Compound, Space group, Theory, Result
SrPd4Si4, P4_2/nmc, r2SCAN, principal component of the electric field gradient at the strontium site -1.00 ×10²¹ V/m²; quadrupole asymmetry parameter for strontium 0.00; magnitude of CQ(Sr) 7.34 MHz; highest nuclear quadrupole resonance frequency of strontium 1.22 MHz; principal component of the electric field gradient at the palladium site 1.27 ×10²¹ V/m²; quadrupole asymmetry parameter for palladium 0.61
Sr3VBr8, C222, r²SCAN+U+rVV10, principal component of the electric field gradient at the vanadium site -0.65 ×10²¹ V/m²; quadrupole asymmetry parameter for vanadium 0.34; magnitude of CQ(V) 0.823 MHz; highest nuclear quadrupole resonance frequency of vanadium 0.174 MHz
CsLu3Cu2Te6, C2/m, r²SCAN+rVV10, principal component of the electric field gradient at the cesium site 6.76 ×10²¹ V/m²; quadrupole asymmetry parameter for cesium 0.73; magnitude of CQ(Cs) 0.561 MHz; highest nuclear quadrupole resonance frequency of cesium 0.113 MHz; principal component of the electric field gradient at the copper site 1.19 ×10²¹ V/m²; quadrupole asymmetry parameter for copper 0.69
LiRaYO3, Cmcm, r2SCAN, principal component of the electric field gradient at the lithium site -0.112 ×10²¹ V/m²; quadrupole asymmetry parameter for lithium 0.25; magnitude of CQ(Li) 0.108 MHz; highest nuclear quadrupole resonance frequency of lithium 0.055 MHz; principal component of the electric field gradient at the radium site 24.7 ×10²¹ V/m²; quadrupole asymmetry parameter for radium 0.35
Ti8Mo2Fe, C2/m, r2SCAN, principal component of the electric field gradient at the molybdenum site 4.60 ×10²¹ V/m²; quadrupole asymmetry parameter for molybdenum 0.61; magnitude of CQ(Mo) 2.45 MHz; highest nuclear quadrupole resonance frequency of molybdenum 0.690 MHz; principal component of the electric field gradient at the iron site 3.81 ×10²¹ V/m²; quadrupole asymmetry parameter for iron 0.61
Ca2NiN2, C2/m, r2SCAN, principal component of the electric field gradient at the nickel site -11.1 ×10²¹ V/m²; quadrupole asymmetry parameter for nickel 0.68; magnitude of CQ(Ni) 43.3 MHz; highest nuclear quadrupole resonance frequency of nickel 23.2 MHz
Tl5TaSe6, C2/m, r²SCAN+rVV10, principal component of the electric field gradient at the tantalum site 5.61 ×10²¹ V/m²; quadrupole asymmetry parameter for tantalum 0.40; magnitude of CQ(Ta) 430 MHz; highest nuclear quadrupole resonance frequency of tantalum 90.6 MHz
CaMn2Sb2, P-3m1, r²SCAN+rVV10, principal component of the electric field gradient at the calcium site -0.12 ×10²¹ V/m²; quadrupole asymmetry parameter for calcium 0.00; magnitude of CQ(Ca) 0.118 MHz; highest nuclear quadrupole resonance frequency of calcium 0.025 MHz; principal component of the electric field gradient at the manganese site -1.13 ×10²¹ V/m²; quadrupole asymmetry parameter for manganese 0.00
MgFeTeO6, P312, r²SCAN+U, principal component of the electric field gradient at the magnesium site 0.90 ×10²¹ V/m²; quadrupole asymmetry parameter for magnesium 0.19; magnitude of CQ(Mg) 4.34 MHz; highest nuclear quadrupole resonance frequency of magnesium 1.29 MHz; principal component of the electric field gradient at the iron site -2.22 ×10²¹ V/m²; quadrupole asymmetry parameter for iron 0.95
YRhB4, Pbam, r2SCAN, principal component of the electric field gradient at the yttrium site -1.18 ×10²¹ V/m²; quadrupole asymmetry parameter for yttrium 0.65; principal component of the electric field gradient at the rhodium site 2.59 ×10²¹ V/m²; quadrupole asymmetry parameter for rhodium 0.92
RbPdH3, P6_3/mmc, r2SCAN, principal component of the electric field gradient at the rubidium site 4.86 ×10²¹ V/m²; quadrupole asymmetry parameter for rubidium 0.00; magnitude of CQ(Rb) 15.7 MHz; highest nuclear quadrupole resonance frequency of rubidium 7.85 MHz; principal component of the electric field gradient at the palladium site -8.96 ×10²¹ V/m²; quadrupole asymmetry parameter for palladium 0.00
β-quartz GeO2, -, r2SCAN, principal component of the electric field gradient at the germanium site 0.79 ×10²¹ V/m²; quadrupole asymmetry parameter for germanium 0.47; magnitude of CQ(Ge) 3.73 MHz; highest nuclear quadrupole resonance frequency of germanium 0.611 MHz; principal component of the electric field gradient at the oxygen site 14.1 ×10²¹ V/m²; quadrupole asymmetry parameter for oxygen 0.21
CsRbK2OBr2, I4mm, r²SCAN+rVV10, principal component of the electric field gradient at the oxygen site -0.25 ×10²¹ V/m²; quadrupole asymmetry parameter for oxygen 0.00; magnitude of CQ(O) 0.158 MHz; highest nuclear quadrupole resonance frequency of oxygen 0.047 MHz
ZrVGe, P4/nmm, r2SCAN, principal component of the electric field gradient at the zirconium site -3.00 ×10²¹ V/m²; quadrupole asymmetry parameter for zirconium 0.00; magnitude of CQ(Zr) 12.8 MHz; highest nuclear quadrupole resonance frequency of zirconium 3.83 MHz; principal component of the electric field gradient at the vanadium site 0.01 ×10²¹ V/m²; principal component of the electric field gradient at the germanium site -0.70 ×10²¹ V/m²
EuPd(IO3)4, P1, r2SCAN, principal component of the electric field gradient at the europium site 13.5 ×10²¹ V/m²; quadrupole asymmetry parameter for europium 0.58; magnitude of CQ(Eu) 296 MHz; highest nuclear quadrupole resonance frequency of europium 83.9 MHz
CsTlAg2F6, R3, r2SCAN, principal component of the electric field gradient at the cesium site 9.37 ×10²¹ V/m²; quadrupole asymmetry parameter for cesium 0.00; magnitude of CQ(Cs) 0.777 MHz; highest nuclear quadrupole resonance frequency of cesium 0.167 MHz; principal component of the electric field gradient at the thallium site -1.80 ×10²¹ V/m²; quadrupole asymmetry parameter for thallium 0.00
SnReO4Cl, Pmn2_1, r²SCAN+rVV10, principal component of the electric field gradient at the tin site -14.3 ×10²¹ V/m²; quadrupole asymmetry parameter for tin 0.39; principal component of the electric field gradient at the rhenium site 12.3 ×10²¹ V/m²; quadrupole asymmetry parameter for rhenium 0.10; magnitude of CQ(Re) 579 MHz; highest nuclear quadrupole resonance frequency of rhenium 173 MHz
Ti2FeNiRh2Al2, P-4m2, r2SCAN, principal component of the electric field gradient at the titanium site -0.63 ×10²¹ V/m²; quadrupole asymmetry parameter for titanium 1; magnitude of CQ(Ti) 3.77 MHz; highest nuclear quadrupole resonance frequency of titanium 0.721 MHz; principal component of the electric field gradient at the iron site 0.45 ×10²¹ V/m²; quadrupole asymmetry parameter for iron 0.00
Ta7Mn6, R-3m, r2SCAN, principal component of the electric field gradient at the manganese site -1.29 ×10²¹ V/m²; quadrupole asymmetry parameter for manganese 0.52; magnitude of CQ(Mn) 10.3 MHz; highest nuclear quadrupole resonance frequency of manganese 2.95 MHz
MoIr2Al8, Immm, r2SCAN, principal component of the electric field gradient at the molybdenum site -3.71 ×10²¹ V/m²; magnitude of CQ(Mo) 1.97 MHz; highest nuclear quadrupole resonance frequency of molybdenum 0.577 MHz
WAl5, R-3c, r2SCAN, principal component of the electric field gradient at the tungsten site 12.0 ×10²¹ V/m²; quadrupole asymmetry parameter for tungsten 0.00
Sr2GdBiO6, P2_1/c, r2SCAN, principal component of the electric field gradient at the strontium site -5.21 ×10²¹ V/m²; quadrupole asymmetry parameter for strontium 0.06; magnitude of CQ(Sr) 38.4 MHz; highest nuclear quadrupole resonance frequency of strontium 6.40 MHz; principal component of the electric field gradient at the gadolinium site 3.18 ×10²¹ V/m²; quadrupole asymmetry parameter for gadolinium 0.66
Pd2Pt8In, C2/m, r2SCAN, principal component of the electric field gradient at the palladium site 1.39 ×10²¹ V/m²; magnitude of CQ(Pd) 22.3 MHz; highest nuclear quadrupole resonance frequency of palladium 6.66 MHz; principal component of the electric field gradient at the indium site -2.53 ×10²¹ V/m²; quadrupole asymmetry parameter for indium 0.42
MgCr3O(PO4)3, P2_1/m, r²SCAN+U, principal component of the electric field gradient at the magnesium site -0.32 ×10²¹ V/m²; quadrupole asymmetry parameter for magnesium 0.31; magnitude of CQ(Mg) 1.54 MHz; highest nuclear quadrupole resonance frequency of magnesium 0.454 MHz
CrRh4, I4/mmm, r2SCAN, principal component of the electric field gradient at the chromium site -1.26 ×10²¹ V/m²; quadrupole asymmetry parameter for chromium 0.18; magnitude of CQ(Cr) 4.56 MHz; highest nuclear quadrupole resonance frequency of chromium 2.29 MHz
Ca2PtGe2Si, Fmmm, r2SCAN, principal component of the electric field gradient at the germanium site -5.13 ×10²¹ V/m²; magnitude of CQ(Ge) 24.3 MHz; highest nuclear quadrupole resonance frequency of germanium 3.89 MHz; principal component of the electric field gradient at the silicon site -2.64 ×10²¹ V/m²
Ba2PdAu3Sb4, P-4m2, r²SCAN+rVV10, principal component of the electric field gradient at the barium site -1.40 ×10²¹ V/m²; quadrupole asymmetry parameter for barium 1; magnitude of CQ(Ba) 7.97 MHz; highest nuclear quadrupole resonance frequency of barium 4.60 MHz; principal component of the electric field gradient at the palladium site -0.54 ×10²¹ V/m²; quadrupole asymmetry parameter for palladium 0.00
Y6AsTe5, C2/m, r²SCAN+rVV10, principal component of the electric field gradient at the arsenic site 0.64 ×10²¹ V/m²; quadrupole asymmetry parameter for arsenic 0.34; magnitude of CQ(As) 4.80 MHz; highest nuclear quadrupole resonance frequency of arsenic 2.44 MHz
CdS, Pm-3n, r²SCAN+rVV10, principal component of the electric field gradient at the cadmium site -7.41 ×10²¹ V/m²; quadrupole asymmetry parameter for cadmium 0.00; principal component of the electric field gradient at the sulfur site 0.78 ×10²¹ V/m²; quadrupole asymmetry parameter for sulfur 0.00; magnitude of CQ(S) 1.30 MHz; highest nuclear quadrupole resonance frequency of sulfur 0.651 MHz
Nb3Ni4Ge4, Immm, r2SCAN, principal component of the electric field gradient at the nickel site 1.63 ×10²¹ V/m²; quadrupole asymmetry parameter for nickel 0.40; magnitude of CQ(Ni) 6.37 MHz; highest nuclear quadrupole resonance frequency of nickel 3.27 MHz
Tl3GdI6, C2, r²SCAN+rVV10, principal component of the electric field gradient at the gadolinium site 0.87 ×10²¹ V/m²; quadrupole asymmetry parameter for gadolinium 0.43; magnitude of CQ(Gd) 26.8 MHz; highest nuclear quadrupole resonance frequency of gadolinium 13.8 MHz
Sr3CaPa2N6, C2/m, r2SCAN, principal component of the electric field gradient at the calcium site 2.47 ×10²¹ V/m²; quadrupole asymmetry parameter for calcium 0.91; magnitude of CQ(Ca) 2.43 MHz; highest nuclear quadrupole resonance frequency of calcium 0.475 MHz; principal component of the electric field gradient at the protactinium site 38.1 ×10²¹ V/m²; quadrupole asymmetry parameter for protactinium 0.16